Calculated properties

1. PtSn on SiGe(100): r2SCAN with HSE06 band edges (remark: this method failed its lab check) φ_Bn 0.93 eV, φ_Bp 0.11 eV
2. amorphous Ho2O3 on GaN: r2SCAN with hybrid band edges (remark: a learned potential made the glass; this method failed a lab check: barrier for electrons; 4f levels left out) conduction band offset (Ho2O3 relative to GaN) 0.883 eV
3. hexagonal Ti(10-11)/cubic CdS(110) stack: r2SCAN+rVV10 with HSE06 band edges (remark: this method failed a lab check: a barrier's change between two metals on one substrate) φ_Bn 0.133 eV, φ_Bp 1.98 eV; vs measured: Ti on CdS: Schottky barrier for electrons = 0.84 eV (300 K, n-type; average where reported values spread)
4. tetragonal TiAl(101)/orthorhombic Al2TiO5(011) stack: r2SCAN+rVV10 with HSE06 band edges (remark: this method failed a lab check: a barrier's change between two metals on one substrate) φ_Bn 0.58 eV, φ_Bp 4.14 eV